DFT results

Formula & Symmetry & Case & Functional & Result \\
\hline
TmP (thulium phosphide) & Fm$\bar{3}$m & electrons as charge carriers & HSE06 & Seebeck coefficient at 300 K (doping 1e+18 per cm³) -6 μV/K; Seebeck coefficient at 300 K (doping 1e+19 per cm³) -6 μV/K; Seebeck coefficient at 300 K (doping 1e+20 per cm³) -8 μV/K; Seebeck coefficient at 300 K (doping 1e+21 per cm³) -16 μV/K \\
Bi$_2$SbGaTe$_6$ & Pm & atomically thin sheet, 1 monolayer & rVV10 & cleavage energy 0.46 J/m2 \\
Sr$_3$MoO$_6$ & C2/m & uniaxial strain ε = -1.5% along [010] & r2SCAN & energy relative to the unstrained cell 1.404 meV/atom; uniaxial stress, positive in tension -1.922 GPa \\
ZrVF$_6$ & Fm$\bar{3}$m & Zr 3d, reference: zirconium, in space group 194 & r2SCAN & initial state part of the shift 2.67 eV \\
SrO2 & C2/c & - & r2SCAN & bulk modulus 68 GPa \\
TlLaTeS & R-3m & - & r2SCAN+rVV10 shifted to the HSE06 gap & refractive index at 589 nm (across c) 3.31; refractive index at 589 nm (along c) 3.56 \\
Sc2Mg5Zr & Amm2 & - & r2SCAN & shear modulus 31.8 GPa; Young's modulus 79.6 GPa; Poisson ratio 0.25; density 2.78 g/cm³; hydrostatic bulk modulus 53.0 GPa; universal anisotropy index 4.3 \\
Rh$_2$Te$_2$BrCl & Cm & - & r2SCAN+rVV10 & calculated least direct gap with spin-orbit coupling 0.80 eV \\